Simulation summary

We ran PBE on LaMnPd in Pnma and found that its cell volume V (12 atoms) is 268.0 Å³. When LaEuN3 in Cmcm is calculated with r²SCAN, the cell volume V (Z = 4) is 314.4 Å³. When CrSiTeO8 in C2221 is calculated with r2SCANh, the cell volume V (Z = 4) is 697.8 Å³. When CaSi2 in Fm-3m is calculated with PBEsol, the cell volume V is 276.6 Å³ and the number of atoms in the cell is 12. When LaRu2Si2 in I4/mmm is calculated with LDA, the cell volume V (Z = 2) is 170.7 Å³. When WPdNi4 in F-43m is calculated with r²SCAN, the cell volume V (24 atoms) is 282.3 Å³. We ran SevenNet-l3i5 (machine-learned potential) on AcLaTl2Se2S2 in P2/m and found that its cell volume V (8 atoms) is 259.4 Å³. We ran r²SCAN on Ce5N4F in C2/m and found that its cell volume V (20 atoms) is 331.6 Å³. We ran r2SCAN+rVV10 on Fe2Ti2TeSe in P-4m2 and found that its cell volume V is 92.64 Å³, its number of formula units Z is 1 and its volume per atom is 15.44 Å³. When Hf4PtAg in P4/mmm is calculated with r2SCAN+rVV10, the cell volume V (6 atoms) is 118.0 Å³ and the volume per atom is 19.66 Å³. When MgTi2Co4Be in P4/mmm is calculated with PBE, the cell volume V is 95.76 Å³ and the number of formula units Z is 1. When cubic Laves phase ScIr2 is calculated with vdW-DF3-opt2, the cell volume V is 398.6 Å³, the number of atoms in the cell is 24 and the volume per atom is 16.61 Å³. We ran BEEF-vdW on LaInGa in P3m1 and found that its cell volume V is 82.57 Å³ and its number of formula units Z is 1. We ran r2SCAN+rVV10 on lithium hexafluorophosphate in R-3 and found that its cell volume V (hexagonal axes) is 245.0 Å³, its number of atoms in the cell is 24 and its volume per atom is 10.21 Å³. We ran r²SCAN on Ag3Au2In in C2/c and found that its cell volume V (Z = 4) is 437.0 Å³ and its volume per atom is 18.21 Å³. We ran PET-OMat-S (machine-learned potential) on Pb6S5Se in C2/m and found that its cell volume V is 661.6 Å³ and its number of formula units Z is 2.